Calculated properties

FeCo3B4 (Pm) by r²SCAN (remark: the magnetic order is undecided) => magnetization M 0.13 μB/atom
Rh4HfLa2Ge3 (P-4m2, no. 115) by r²SCAN => G 45.7 GPa, elastic modulus 123 GPa, Poisson ratio 0.35, density ρ 9.39 g/cm^3, bulk modulus 137 GPa, elastic anisotropy (universal index) 0.20
LiRb2PO4 (Cmc2_1, no. 36), at T = 300 K by r²SCAN => phonon frequency below which 50% of the heat is carried 44 cm-1, phonon frequency below which 90% of the heat is carried 163 cm-1
TlPtLa (P-62m, no. 189) by r²SCAN => shortest Pt–Tl bond length 2.87 Å, shortest La–Pt bond length 3.14 Å
IrYGe2 (Immm, no. 71) by r²SCAN => Y 4d PDOS at E_F (states/eV/Y atom) 0.38, Ir 5d PDOS at E_F (states/eV/Ir atom) 0.30, Ge 4s PDOS at E_F (states/eV/Ge atom) 0.021, Ge 4p PDOS at E_F (states/eV/Ge atom) 0.18
PtCoGe (P2_1/m, no. 11) by r²SCAN => plasma frequency 4.42 eV, square root of the mean-square Fermi velocity 4.66 ×10⁵ m/s, ρλ 15.1 ×10⁻¹⁶ Ω m², minimum unscreened plasma frequency 3.80 eV, largest principal value of ω_p 5.00 eV, ρ_0λ along the best axis 12.7 ×10⁻¹⁶ Ω m²
Pd2Mg (Pnma, no. 62) by r²SCAN => density of states at the Fermi level 0.20 per eV per atom
Y8AlSi2O20As (P1, no. 1) by HSE => computed bandgap energy 5.80 eV